First-principles data

compound, symmetry, functional, result
BiAu, P4/mmm, PBEsol, cell volume V (2 atoms) 46.05 Å³
Mo2As3P, Cm, PBEsol, unit-cell volume 191.7 Å³; number of formula units Z 2
Ni3PdGe2Si2, Pm, PBE, volume of the conventional unit cell 110.7 Å³; number of formula units Z 1
Ga2CuAuO4, P-6m2, PBEsol, volume of the conventional unit cell (8 atoms) 91.44 Å³